Simulation summary

Task: estimate the r2SCAN+rVV10 result for Co(C₁₀H₈N₂)(C₂O₄) (space group C2).
Answer: elastic constant (C46) 0.0 GPa

Task: estimate the r2SCAN result for V₃InO₉ (space group C2/c).
Answer: net moment 0.00 μB per atom

Task: estimate the r2SCAN+rVV10 result for non-crystalline lanthanum hafnium aluminum oxynitride (La₀.₅₄Hf₀.₂₄Al₀.₂₂O₀.₆₇₉N₀.₆₂₇) (remark: a learned potential made the glass).
Answer: density 6.64 g/cm³

Task: estimate the r2SCAN+rVV10 result for MnEr₆Te₂ (space group P-62m).
Answer: mean Bader charge (Er) 0.96 e, mean Bader charge (Mn) -2.29 e and mean Bader charge (Te) -1.73 e

Task: estimate the PET-MAD-S 1.6 (machine-learned potential) result for Y₂SiCrO₈ (space group I-4) (at 6 GPa).
Answer: volume 11.0 Å³ per atom

Task: estimate the r2SCAN+rVV10 result for Ba2HfTe2S2 (space group I4/mmm).
Answer: hole mass (in the ab plane) 0.70 m_e and hole mass (along c) 0.27 m_e

Task: estimate the r2SCAN+SOC result for holes in CaSeF₆ (space group R-3).
Answer: Seebeck coefficient at 600 K (doping 1e+18 per cm³) 799 μV/K, Seebeck coefficient at 600 K (doping 1e+19 per cm³) 601 μV/K, Seebeck coefficient at 600 K (doping 1e+20 per cm³) 402 μV/K and Seebeck coefficient at 600 K (doping 1e+21 per cm³) 206 μV/K

Q: What does HSE06 give for magnesium hafnate (space group R-3)?
A: The computed band gap is 6.77 eV.

Q: What does r2SCAN give for cubic In₅AgS₈?
A: The electron Frohlich coupling is 0.450, the electron polaron binding is 16 meV, the electron polaron mass is 0.13 m_e and the mean longitudinal polar phonon is 36 meV.

Task: estimate the r2SCAN shifted to the HSE06 gap result for NaLu(SeO4)2 (space group C2/m).
Answer: refractive index at 589 nm (at 14° from a) 1.68, refractive index at 589 nm (along b) 1.68 and refractive index at 589 nm (at 15° from c) 1.71

Q: What does HSE06+SOC give for Cu2HgSiSe4 (space group Pmn21)?
A: The undoped Seebeck coefficient (a, 600 K) is -597 μV/K, the undoped Seebeck coefficient (a, 900 K) is -404 μV/K, the undoped Seebeck coefficient (b, 600 K) is -641 μV/K, the undoped Seebeck coefficient (b, 900 K) is -435 μV/K, the undoped Seebeck coefficient (c, 600 K) is -708 μV/K and the undoped Seebeck coefficient (c, 900 K) is -460 μV/K.

Q: What does r2SCAN give for the Co₄Ti₄Ge₇ (3 2 1) surface (space group I4/mmm) (no spin)?
A: The surface energy is 1.76 J/m².

Q: What does r2SCAN give for SrCaAu2As2 (space group P63/mmc)?
A: The energy of formation is -1.02 eV per atom.

Task: estimate the PET-OMat-S (machine-learned potential) result for PbAg₂S₂Te (space group Imm2) (remark: without LO-TO splitting).
Answer: top optical phonon 260 cm⁻¹

Q: What does r2SCAN give for the InPd₆Mn (1 0 0) surface (space group P4/mmm) (outermost layer MnPd₂In, subsurface 4 Pd)?
A: The work function is 4.53 eV.

Task: estimate the r2SCAN result for Cu₂RhZr (space group I-4m2).
Answer: states at the Fermi level per eV per atom of its element (Zr 4d) 0.81, states at the Fermi level per eV per atom of its element (Rh 4d) 0.25 and states at the Fermi level per eV per atom of its element (Cu 3d) 0.082